Simulation summary

| compound | symmetry | functional | result |
|---|---|---|---|
| HgIn4As4Se | R3m | HISS | unit cell volume (hexagonal axes) 841.8 Å³; number of atoms in the cell 30 |
| potassium sodium bromide (KNaBr₂) | P4/mmm, no. 123 | PET-OMAD-S (machine-learned potential) | unit cell volume 124.5 Å³; number of formula units Z 1 |
| barium aluminum zirconium oxide (BaAl₂ZrO₆) | I4̄2m, no. 121 | rigid-ion Morse (force field) | conventional cell volume (Z = 2) 216.5 Å³; volume per atom 10.83 Å³ |
| barium copper germanide (BaCuGe) | P6̄m2, no. 187 | DFT-PBEsol | cell volume (Z = 1) 74.98 Å³; volume per atom 24.99 Å³ |
| copper manganese selenide (CuMnSe₂) | Pna2₁, no. 33 | DFT (r2SCAN) | volume of the conventional unit cell 356.0 Å³; number of atoms in the cell 16 |
| HgSbAs | C2/m | rev-vdW-DF2 | volume of the unit cell (Z = 4) 326.6 Å³; volume per atom 27.22 Å³ |
| Ta3W2Nb | P4/mmm | HSE03 | volume of the conventional unit cell 103.2 Å³; number of formula units Z 1 |
| Cr2RuSb6 | Pnnm | r²SCAN+rVV10 | volume of the unit cell 402.8 Å³; number of atoms in the cell 18 |